r2SCAN predicts that the Ru4Rh (0001) surface (space group P-3m1, No. 164) (21.3 Å thick layer) has a γ_surf of 2.15 J m⁻².
r2SCAN+rVV10 gives PbSc4S3 (space group I4/mmm) a mass density of 5.06 g/cc, a ΔE vs. competing phases of 133 meV atom⁻¹, an atomisation energy per atom of 5.29 eV atom⁻¹ and a N(EF) of 0.39 per eV per atom.
r2SCAN gives SrRu2AsP (space group I4mm, No. 107) (remark: metallic, and in good metals electrons carry most of the heat) a B/G ratio of 1.87, a longitudinal acoustic velocity of 4.74 km/s, a sound velocity vT (shear mode) of 2.65 km/s, an average elastic wave velocity vm of 2.95 km/s, a T_Debye of 328 K and a minimum phonon thermal conductivity of 0.78 W/m-K.
r2SCAN+rVV10 gives Rb3Pa3HfSe8 (space group R-3m, No. 166) a calculated minimum direct band gap of 0.08 eV and a calculated band gap including spin-orbit coupling of 0.00 eV.